PBEsol+DMFT gives trigonal PdNiIn<sub>3</sub> (P3m1) an electronic heat capacity coefficient γ of 4.105 mJ/(mol K²).